Calculated properties

* Pd4MgSrSb2 [#166]: DFT-r2SCAN real relative permittivity (n² − k²) at 633 nm 0.61, imaginary part of the dielectric function at 633 nm 16
* Cs2CdNp2S6 [C2/m]: r2SCAN+rVV10 total magnetic moment per atom 0.0 μ_B/atom
* Y5GeBi4 [#87]: r2SCAN+rVV10 R at λ = 450 nm 36 %, R at λ = 550 nm 33 %, R at λ = 633 nm 34 %, R at λ = 650 nm 34 %
* PtAgAuZn [P4mm]: DFT-r2SCAN Pt 5d PDOS at E_F (states/eV/Pt atom) 0.27, Ag 4d PDOS at E_F (states/eV/Ag atom) 0.050, Au 5d PDOS at E_F (states/eV/Au atom) 0.060, Zn 3d PDOS at E_F (states/eV/Zn atom) 0.008